Simulation summary

| Crystal | Space group | Theory | Result |
|---|---|---|---|
| BaSrYSbO6 | F-43m | r2SCAN + spin-orbit coupling | spin-orbit split-off energy 0.018 eV; spin-orbit-induced spin splitting in the valence band 0.00 meV; conduction-band spin splitting 0.00 meV |
| ZrAuGa | F-43m | r2SCAN + spin-orbit coupling | spin-orbit split-off energy 0.61 eV; spin-orbit-induced spin splitting in the valence band 0.00 meV; conduction-band spin splitting 0.00 meV; conduction-band spin-splitting constant α 0.14 eV Å |
| BaSc2Se4 | Cmcm | r2SCAN + spin-orbit coupling | spin-orbit split-off energy 0.36 eV; spin-orbit-induced spin splitting in the valence band 0.00 meV; linear spin-splitting coefficient for holes 0.00 eV Å; conduction-band spin splitting 0.00 meV; conduction-band spin-splitting constant α 0.00 eV Å |
| cubic double perovskite Sr2GaTaO6 | - | r2SCAN + spin-orbit coupling | spin-orbit split-off energy 0.018 eV; spin-orbit-induced spin splitting in the valence band 0.00 meV; linear spin-splitting coefficient for holes 0.00 eV Å; conduction-band spin-orbit splitting ΔSO 0.35 eV; conduction-band spin splitting 0.00 meV |
| BaYCuSe3 | Cmcm | r2SCAN + spin-orbit coupling | spin-orbit split-off energy 0.21 eV; spin-orbit-induced spin splitting in the valence band 0.00 meV; linear spin-splitting coefficient for holes 0.00 eV Å; conduction-band spin splitting 0.00 meV; conduction-band spin-splitting constant α 0.00 eV Å |
| AgCuIn2Te4 | I-4 | r2SCAN + spin-orbit coupling | spin-orbit split-off energy 0.56 eV; spin-orbit-induced spin splitting in the valence band 0.00 meV; linear spin-splitting coefficient for holes 0.07 eV Å; conduction-band spin splitting 0.00 meV; conduction-band spin-splitting constant α 0.13 eV Å |
| Mg2CdZn2S5 | I-4m2 | r2SCAN + spin-orbit coupling | spin-orbit split-off energy 0.062 eV; spin-orbit-induced spin splitting in the valence band 0.00 meV; conduction-band spin splitting 0.00 meV |
| CsAg3TiSe4 | P-43m | r2SCAN + spin-orbit coupling | spin-orbit split-off energy 0.050 eV; spin-orbit-induced spin splitting in the valence band 0.00 meV; conduction-band spin splitting 0.00 meV |
| half-Heusler HfRhSb | F-43m | r2SCAN + spin-orbit coupling | spin-orbit split-off energy 0.054 eV; spin-orbit-induced spin splitting in the valence band 11 meV; conduction-band spin splitting 0.00 meV; conduction-band spin-splitting constant α 0.11 eV Å |
| LiZn2InS4 | I-42m | r2SCAN + spin-orbit coupling | spin-orbit split-off energy 0.066 eV; spin-orbit-induced spin splitting in the valence band 0.00 meV; conduction-band spin splitting 0.00 meV |
| Mg2Zn3SeS4 | I-4m2 | r2SCAN + spin-orbit coupling | spin-orbit split-off energy 0.11 eV; spin-orbit-induced spin splitting in the valence band 0.00 meV; conduction-band spin splitting 0.00 meV |